KPbB5O9 [No. 14] by r²SCAN => stiffness matrix element C46 5.2 GPa
C22H20F4I2N4O2 [No. 2] by r2SCAN+rVV10 => stiffness matrix element C24 -4.8 GPa, stiffness matrix element C25 -2.7 GPa, stiffness matrix element C26 7.0 GPa, stiffness matrix element C34 0.9 GPa, stiffness matrix element C35 -2.5 GPa, stiffness matrix element C36 0.4 GPa